DFT results

BaCaRuO4 in I4mm, no. 107
functional: DFT-PBEsol
cell volume V: 190.1 Å³
number of atoms in the cell: 14

CaCdPH in P63mc, no. 186
functional: DFT-PBEsol
cell volume (8 atoms): 147.1 Å³